[r2SCAN with spin–orbit coupling] Pb3SnTe4 (Pm-3m), p-type carriers (remark: The undoped crystal's own electrons and holes change the coefficient by 10 μV/K or more up to 10¹⁹ per cm³ at 300 K, up to 10²⁰ at 600 K and up to 10²⁰ at 900 K, and the second set's often at heavier doping and lower temperature too. Those values, of which some even have their sign reversed, hang on the overlap, and on giving electrons and holes the same relaxation time. r2SCAN can close a real gap. HSE06 gives these bands no gap): Seebeck coefficient α for a doping density of 1e+18/cm³ at 600 K = -26 μV K⁻¹, Seebeck coefficient α for a doping density of 1e+19/cm³ at 600 K = 11 μV K⁻¹, Seebeck coefficient α for a doping density of 1e+20/cm³ at 600 K = 148 μV K⁻¹, Seebeck coefficient α for a doping density of 1e+21/cm³ at 600 K = 78 μV K⁻¹
[r²SCAN] Hf3V2Ga6 (Pmmn): total magnetic moment per atom = 0.0 Bohr magnetons per atom
[TM] In4Sn (C2/m), (001) plane strained biaxially by +1.5%: electronic density of states near the Fermi level (within about 0.2 eV) = 0.455 states/eV per atom, mean in-plane normal stress in the tension-positive convention = 1.632 GPa
[r2SCAN+rVV10] barium tritelluride (Pmm2): ε″ (interband, 0.5 eV) = 40, ε″ (interband, 0.75 eV) = 9.1, ε″ (interband, 1 eV) = 5.7, ε″ (interband, 1.25 eV) = 5.4, ε″ (interband, 1.5 eV) = 4.1, ε″ (interband, 2 eV) = 3.2
[GGA-PBEsol] Ga2AlAs3 (C222): volume per atom = 23 Å³ per atom
[r2SCAN with spin–orbit coupling] Y3O3S (R-3), electrons as charge carriers (remark: The undoped crystal's own electrons and holes change the coefficient by 10 μV/K or more up to 10¹⁸ per cm³ at 900 K, and the second set's often at heavier doping and lower temperature too. Those values hang on the gap, and on giving electrons and holes the same relaxation time. r2SCAN usually makes a gap too narrow. HSE06 gives these bands a gap of 1.39 eV): Seebeck coefficient α for a doping density of 1e+18/cm³ at 600 K = -579 μV K⁻¹, Seebeck coefficient α for a doping density of 1e+19/cm³ at 600 K = -384 μV K⁻¹, Seebeck coefficient α for a doping density of 1e+20/cm³ at 600 K = -204 μV K⁻¹, Seebeck coefficient α for a doping density of 1e+21/cm³ at 600 K = -67 μV K⁻¹
[r2SCAN+rVV10 with HSE06 band edges] cubic BeS(110) covered by anti-K2NiF4-type Ca4Bi2O(001): Ev(Ca4Bi2O) - Ev(BeS) = 3.22 eV, Ec(Ca4Bi2O) - Ec(BeS) = 0.06 eV
[r2SCAN with HSE06 band edges] CdZnS2 (P-4m2), sulfur vacancy defect, at the allowed chemical potentials that minimize its formation energy (remark: further charges may be stable): ΔHf (EF = E_VBM + Eg/2) = 1.35 eV
[r²SCAN] Hf2TiVO8 (Pmm2), under 3 GPa: lattice parameter a = 3.823 Å, cell length b = 3.889 Å, c lattice constant = 9.922 Å, volumetric mass density = 6.572 g/cm3, mean NN distance = 1.957 Å, smallest first-neighbour distance of hafnium = 1.987 Å
[AM05] Na3Hg2In3Te8 (P-4): directionally averaged hole effective mass (harmonic mean) = 0.312 mₑ
[HSE06] AgScTe2 (P6_3mc): calculated min. direct gap = 1.88 eV, volumetric mass density = 5.78 g/cm3, energy relative to competing phases = -15 meV atom⁻¹
[r2SCAN+rVV10] cubic RuAl(110) on a trigonal GeO2(10-11) substrate: smallest cross-interface atomic separation = 1.87 Å
[r2SCAN+rVV10] KNdSiS4 (P21), at 600 K: median MFP of heat-carrying phonons = 7.2 nm, median heat-carrier speed = 2.1 km s⁻¹, median relaxation time of heat-carrying phonons = 3.3 ps
[r2SCAN+rVV10] monolayer MoSi2N4 on Rh(111): work of separation without relaxation = 0.542 J m-2, interfacial spacing = 3.06 Å, WF of the contact = 5.28 eV, vacuum level (VL) shift due to the added sheet = -1.01 eV
[r²SCAN] PbSi6CGe6 (Cm), (001) plane strained biaxially by -0.5%: total energy per atom referenced to zero strain = 0.643 meV atom⁻¹, mean in-plane normal stress in the tension-positive convention = -0.953 GPa
[r²SCAN] Y4Ni3C5 (C2/m): elastic constant C44 = 39.6 GPa, elastic constant C55 = 89.9 GPa, elastic constant C66 = 41.0 GPa, elastic constant C15 = -32.3 GPa, elastic constant C25 = 20.6 GPa, elastic constant C35 = -7.5 GPa
[r2SCAN with HSE06 band edges] CdBeS2 (I-42d), beryllium vacancy defect, at the allowed chemical potentials that minimize its formation energy: charge-state +4 formation energy (EF at the VB maximum) = 0.93 eV, charge-state +3 formation energy (EF at the VB maximum) = 0.94 eV, charge-state +2 formation energy (EF at the VB maximum) = 0.79 eV, charge-state +1 formation energy (EF at the VB maximum) = 1.64 eV, charge-state 0 formation energy (EF at the VB maximum) = 2.24 eV, charge-state -1 formation energy (EF at the VB maximum) = 3.37 eV
[r2SCAN+rVV10] AcOAt (P4/nmm): electron density-of-states effective mass = 0.30 mₑ, effective density of states for electrons at T = 300 K = 4.2e+18 per cm³, CB1–CB2 separation = 0.03 eV, hole effective mass = 0.87 mₑ, density-of-states mass md* for holes = 2.5 mₑ, valence band effective density of states Nv at 300 K = 9.6e+19 per cm³
[r2SCAN+rVV10] a-Se-S-As (44 at.% S and 5 at.% As, balance Se) (remark: a learned potential made the glass; this method failed its lab check; its conductivities tend to be low): Allen-Feldman thermal conductivity at 100 K = 0.122 W/(m K), Allen-Feldman thermal conductivity at 150 K = 0.127 W/(m K), Allen-Feldman thermal conductivity at 200 K = 0.130 W/(m K), Allen-Feldman thermal conductivity at 250 K = 0.131 W/(m K), Allen-Feldman thermal conductivity at 400 K = 0.132 W/(m K), Allen-Feldman thermal conductivity at 500 K = 0.132 W/(m K)
[r²SCAN] CsF4 (P2_1/c): electron band mass = 23.00 mₑ
[r2SCAN+rVV10] Tl2SeS (P4/mbm): volume per atom = 27 Å³ per atom
[HSE06] SrBiMnSbO6 (Pc): calculated band gap Eg = 3.7 eV
[r2SCAN+rVV10] a-SiB1.875C2.188N1.188 (mass density 2.620 g cm⁻³) (remark: a learned potential made the glass): κ_min (Cahill-Pohl, 300 K) = 1.7 W/(m K), κ_min (Cahill-Pohl, high-T limit) = 3.1 W/(m K), longitudinal sound velocity = 11.3 km s⁻¹, vT = 6.51 km s⁻¹
[HSE06 with spin–orbit coupling] Y3CuSnS7 (P63), electrons: maximum PF/τ at 300 K = 10 ×10¹⁰ W/(m K² s), maximum PF/τ at 600 K = 23 ×10¹⁰ W/(m K² s), maximum PF/τ at 900 K = 29 ×10¹⁰ W/(m K² s)
[r2SCAN+rVV10] SrAg2PbBr6 (R-3): average QTAIM atomic volume of Ag = 20.0 Å3, average QTAIM atomic volume of Sr = 19.3 Å3, average QTAIM atomic volume of Pb = 24.8 Å3, average QTAIM atomic volume of Br = 38.1 Å3
[r²SCAN] La2AgSn2 (P4/mbm): average Bader charge of La = 1.34 e, average Bader charge of Ag = -0.63 e, average Bader charge of Sn = -1.03 e
[HSE06] Cs2GaVF6 (R-3m): largest unsigned sphere-projected magnetic moment among vanadium sites = 1.56 Bohr magnetons
[r²SCAN] RhCu8 (I4/mmm): Rh 4d orbital occupancy per atom = 8.7, DOS-weighted average of E − EF over occupied Rh 4d states = -2.15 eV, Cu 3d orbital occupancy per atom = 9.8, DOS-weighted average of E − EF over occupied Cu 3d states = -2.81 eV
[r2SCAN+D3(BJ)] Sr2Ag2S2Se (C2/m) (remark: doubtful: it includes the strain energy of another functional's geometry): ΔHf = -1.4 eV/atom
[r²SCAN] beta-strontium bromide (remark: without LO-TO splitting): ω_max(Γ) = 115 cm⁻¹
[r2SCAN+SOC] TiCu4Al3 (I4/mmm): electronic density of states near the Fermi level (within about 0.2 eV) = 0.502 states/eV per atom
[r²SCAN] Mg3Al (Pm-3m): incompressibility = 48 GPa